{"formula": "Sc5Tc2O12", "sg": "C2/m", "xc": "DFT (r2SCAN)", "distance to the convex hull [meV/atom]": 24, "cohesive energy (E_coh) [eV/atom]": 6.58, "volumetric mass density [g/cm^3]": 4.77}